Calculations on the CsRhSe₂(112̄0) surface (P3̄m1, no. 164) (7.7 Å film) with HISS yield a computed bandgap energy of 1.59 eV.